DFT results

crystal, symmetry, case, method, elastic strain energy [meV per atom], mean biaxial stress (tension positive) [GPa]
orthorhombic HfZrNi2Au, "Cmmm, #65", (001)-plane biaxial strain: -1%, PET-OMat-S (machine-learned potential), 1.628, -1.560